Simulation summary

Tutton's salt (NH4)2Mg(SO4)2·6H2O | r2SCAN+rVV10 | volume of the conventional unit cell (78 atoms) 670.0 Å³
matlockite-type BaFCl (P4/nmm, No. 129) | SevenNet-l3i5 (machine-learned potential) | volume of the conventional unit cell (Z = 2) 146.0 Å³